Compound	Space group	Case	Method	Result
GdY3Au4	Pm	155Gd Mössbauer spectrum	DFT (r2SCAN)	δ(Gd) relative to the SmPd3 source 0.25 mm/s; nuclear quadrupole coupling constant of gadolinium 4.14 mm/s; EFG tensor eigenvalue Vzz for Gd 9.40 ×10²¹ V/m²; EFG asymmetry parameter η at the Gd site 0.43
GdOCl	P4/nmm	155Gd Mössbauer spectrum	DFT (r2SCAN)	δ(Gd) relative to the SmPd3 source 0.54 mm/s; nuclear quadrupole coupling constant of gadolinium 4.88 mm/s; EFG tensor eigenvalue Vzz for Gd 11.1 ×10²¹ V/m²; EFG asymmetry parameter η at the Gd site 0.00
GdNi2O4	Fd-3m, cubic	155Gd Mössbauer parameters	DFT (r2SCAN)	δ(Gd) relative to the SmPd3 source 0.31 mm/s; nuclear quadrupole coupling constant of gadolinium 0.00 mm/s